{"compound": "amorphous In-Zn-Sn-O (cation ratio In:Zn:Sn = 52:36:12)", "method": "r²SCAN with HSE06's shift", "remark": "a learned potential made the glass", "refractive index at 633 nm": 2.136}
{"compound": "amorphous In-Zn-O (cation ratio In:Zn = 51:49)", "method": "r²SCAN with HSE06's shift", "remark": "a learned potential made the glass", "refractive index at 633 nm": 2.165}